Computed values

| crystal | symmetry | case | method | remark | result |
|---|---|---|---|---|---|
| V₅W₂Cr | No. 139 | - | DFT-r2SCAN | - | density 10.2 g/cm³ |
| SiSe₂ | No. 82 | - | r2SCAN with the gap of HSE06, with independent particles | - | film's extinction coefficient k at 193 nm 1.48; film's refractive index n at 193 nm 2.21 |
| Sc₅Rh₂Ga₅ | No. 71 | - | DFT-r2SCAN | - | unscreened plasma energy of free electrons 2.33 eV; least unscreened plasma energy over polarisations 1.93 eV; lowest plasmon 14.34 eV; sunlight absorbed by an opaque piece 46 %; daylight through a 10 nm film 24 %; width of hyperbolic range 0.00 eV |
| MnPdAuZn | No. 119 | - | r2SCAN with spin–orbit coupling | - | spin magnetisation 0.84 T |
| NbSr on amorphous ZrO2 | - | - | DFT-r2SCAN | a learned potential made the glass; this method failed a lab check: effective work function on HfO₂ | effective work function 3.508 eV |
| Sc₃AlC₄ | No. 71 | - | r2SCAN, with independent particles | - | film's extinction coefficient k at 365 nm 1.59; film's refractive index n at 365 nm 2.21 |
| MnNiRhSn | No. 119 | - | DFT-r2SCAN | metallic, and in good metals electrons carry most of the heat | bulk over shear modulus 2.81; longitudinal sound speed 5.03 km/s; transverse sound speed 2.47 km/s; mean sound speed 2.77 km/s; Debye temperature 338 K; minimum lattice thermal conductivity 0.93 W/(m K) |
| TiTa2Nb2B6 | Cmmm | - | DFT-r2SCAN | - | states at the Fermi level 0.20 per eV per atom |
| Zr₂TeS₃ | No. 12 | at 300 K | r2SCAN+rVV10 | - | lattice thermal conductivity 5.4 W/(m K); isotopically pure lattice thermal conductivity 5.4 W/(m K); lattice thermal conductivity in 100 nm grains 3.2 W/(m K); lattice thermal diffusivity 3.6 mm²/s; isochoric heat capacity 1.50 MJ/(m³ K); heat capacity weighted anharmonic linewidth percent of frequency 2.6 |
| NaSnCl3 | Cm | - | DFT-PBEsol | doubtful | hole mass (harmonic mean over directions) 1.164 m_e |
| MnAl | No. 62 | - | DFT-r2SCAN | - | states at the Fermi level per eV per atom of its element (Mn 3d) 0.55; states at the Fermi level per eV per atom of its element (Al 3p) 0.20 |
| AgHg(BF₄)F₂ | No. 1 | - | r2SCAN with spin–orbit coupling | - | valence spin splitting 70 meV; conduction spin splitting 0.00 meV |
| Ra₃PaO₆ | No. 148 | - | DFT-r2SCAN | - | resistivity times mean free path along worst axis 201 ×10⁻¹⁶ Ω m²; spin polarisation of current -100 % |
| Co₃Rh₂ | No. 71 | - | DFT-r2SCAN | - | field gradient Vzz (Rh) 2.77 ×10²¹ V/m²; field gradient's asymmetry (Rh) 0.66 |
| Ra₂Pd₂Au | No. 63 | - | DFT-r2SCAN | - | density 9.38 g/cm³; energy above competing phases 23 meV/atom; cohesive energy 3.48 eV/atom; states at Fermi level 0.38 per eV per atom |
| SrAlH₅ (111) | No. 57 | - | DFT-r2SCAN | - | surface ionization energy 5.44 eV |